r2SCAN+rVV10 run on melt-quenched amorphous Zr0.63Al0.22Si0.08Hf0.07O1.89 (remark: a learned potential made the glass) finished: S_vib at T = 300 K = 2.07 k_B per atom, zero-point vibrational energy = 75.6 meV per atom